Computed values

According to AMSET (r2SCAN's bands fitted to HSE06's, with spin-orbit coupling), wolframite indium tantalate (temperature: 300, bands: hse06, carriers: holes, doping: 19) has a Seebeck coefficient calculated with AMSET at 300 K and a hole concentration of 10¹⁹ cm⁻³ of 439 uV/K, a p-type PF_max (AMSET, 300 K) of 18.6 μW/(cm K²) and a ZT_max (p-type, T = 300 K, κph assumed) of 0.38. At the r2SCAN+rVV10 level, monoclinic CsNaAu2S2 [Cm] shows an atomic volume of 29.4 Å³/atom. At the DFT-PBEsol level, trigonal Ga2PSb [P3m1] shows a ρ_calc of 5.018 g cm⁻³, a mean nearest-neighbor separation of 2.435 angstrom, a lattice parameter a of 4.069 angstrom, a unit cell dimension c of 6.742 angstrom and an average nearest-neighbor distance at the 4-coordinate Sb site of 2.587 angstrom. At the DFT-r2SCAN level, tetragonal SrRh2P2 [I4/mmm] shows an α_sol (flat surface) of 50 %, a −ε′/ε″ (532 nm) of 0.00, a reflectance at 532 nm of 36 %, a daylight transmittance at a film thickness of 10 nm of 41 % and a difference in %R between polarizations (λ = 532 nm) of 10 points.